{"compound": "Cu2Cs3F7", "space_group": "#139", "method": "r2SCAN+U", "average atomic basin volume of cesium from Bader analysis [Å³]": 31.4, "average atomic basin volume of copper from Bader analysis [Å³]": 9.1, "average atomic basin volume of fluorine from Bader analysis [Å³]": 13.5}